MgRuSn4 (I4/mcm) / r2SCAN meta-GGA / electron occupation of the 4d subshell per ruthenium atom 7.6 / centroid of the occupied Ru 4d PDOS (E_F = 0) -2.76 eV / electron occupation of the 5s subshell per tin atom 1.5 / centroid of the occupied Sn 5s PDOS (E_F = 0) -7.68 eV / electron occupation of the 5p subshell per tin atom 2.7 / centroid of the occupied Sn 5p PDOS (E_F = 0) -3.79 eV
C7H11N3O (P21/m) / r2SCAN+rVV10 shifted to the HSE06 gap / RI at 589 nm (along b) 1.51 / RI (589 nm, ⊥ bc plane) 1.65 / real part of the refractive index for E ∥ c at 589 nm 1.82